DFT results

formula & space group & functional & unit-cell volume (18 atoms) [Å³] \\
\hline
Ba3Hg4Ge2 & C2/m & PET-MAD-S 1.6 (machine-learned potential) & 563.0 \\